| Crystal | Space group | Theory | Surface ionisation energy [eV] |
|---|---|---|---|
| (151) LiBaSr2Sc2GaAs2O5 surface | Cmme | r2SCAN | 2.99 |